Calculated properties

According to HSE, Cs2KMoCl6 (space group Fm-3m) has a conventional cell volume of 1302 Å³ and a number of atoms in the cell of 40.

At the MACE-MPA-0 (machine-learned potential) level, Sn4SSe2Te (space group Pmmm) shows a unit cell volume of 226.9 Å³, a number of formula units Z of 1 and a volume per atom of 28.36 Å³.

According to SevenNet-0 (machine-learned potential), Hf4ZnP (space group I422) has a unit cell volume of 223.8 Å³ and a number of formula units Z of 2.

According to r²SCAN, InSn (space group P6_3/mmc) has a cell volume of 115.3 Å³ and a number of formula units Z of 2.

According to LDA, Zr2AlIn (space group Pmmm) has a unit cell volume of 78.34 Å³ and a number of formula units Z of 1.

According to PET-OMat-S (machine-learned potential), ZrNi2Si2 (space group I4/mmm) has a cell volume (10 atoms) of 137.6 Å³.

At the r²SCAN level, CaOsSb (space group Pnma) shows a unit cell volume (Z = 4) of 257.8 Å³ and a volume per atom of 21.48 Å³.

According to PET-MAD-S 1.6 (machine-learned potential), Ca4CI4 (space group I4/mmm) has a unit cell volume (18 atoms) of 530.9 Å³.